DFT results

## W2Mo2SSe7 (Pm)
PET-OMat-S+D3(BJ) (machine-learned potential) results
unit cell volume: 235.1 Å³
number of formula units Z: 1

## Cs2GeCl4Br2 (I4/mmm)
PET-MAD-S 1.6 (machine-learned potential) results
cell volume: 574.6 Å³
number of atoms in the cell: 18

## Na2RhGeO6 (R3)
r²SCAN results
cell volume V (hexagonal axes, 30 atoms): 353.1 Å³

## CrAmO3 (Pnma)
r²SCAN+U results
unit-cell volume (Z = 4): 228.6 Å³

## CeOs3 (Pm-3m)
PBE results
cell volume V: 67.68 Å³
number of formula units Z: 1

## CsSc2PaS4 (R-3m)
PBEsol results
cell volume V (hexagonal axes): 510.5 Å³
number of formula units Z: 3

## FePdSe4 (P21/c)
r²SCAN results
unit cell volume (12 atoms): 215.1 Å³

## SrLaGa8 (C2/m)
PET-MAD-S 1.6 (machine-learned potential) results
volume of the conventional unit cell: 407.3 Å³
number of formula units Z: 2